Simulation summary

| Crystal | Symmetry | Method | Result |
|---|---|---|---|
| CdHg3STe3 | Amm2 | Stillinger-Weber (force field) | volume of the unit cell 501.5 Å³; number of formula units Z 2; volume per atom 31.34 Å³ |
| monoclinic TiV₂O₇ | #15 | r2SCAN+U | cell volume V 723.6 Å³; number of formula units Z 4 |
| tetragonal AlGaPN | #119 | r2SCAN+rVV10 | unit cell volume 205.4 Å³; number of formula units Z 4 |
| triclinic Sr₄BiNbV₆O₂₂ | #1 | DFT (r2SCAN) | cell volume V (34 atoms) 476.0 Å³ |
| Hf₂InC MAX phase | #194 | DFT (r2SCAN) | unit-cell volume 140.6 Å³; number of atoms in the cell 8 |
| KCaInTe3 | Cmcm | r2SCAN+rVV10 | conventional cell volume 851.5 Å³; number of formula units Z 4; volume per atom 35.48 Å³ |
| Cs5SnBi2P | P21/c | r2SCAN+rVV10 | conventional cell volume (36 atoms) 1583 Å³; volume per atom 43.97 Å³ |
| hexagonal PtBa | #194 | DFT (LDA) | conventional cell volume 113.8 Å³; number of formula units Z 2; volume per atom 28.44 Å³ |
| monoclinic CdSbP | #5 | MACE-MPA-0 (machine-learned potential) | cell volume V (12 atoms) 334.9 Å³; volume per atom 27.91 Å³ |
| monoclinic Ge₂As₄S₉F₂ | #12 | HSE06+D3 | unit cell volume 1565 Å³; number of atoms in the cell 68 |
| Ga3P2Sb | P3m1 | DFT (LDA) | unit cell volume (6 atoms) 133.7 Å³ |
| monoclinic BaTiO₂S | #6 | DFT (PBE) | cell volume V (5 atoms) 92.75 Å³; volume per atom 18.55 Å³ |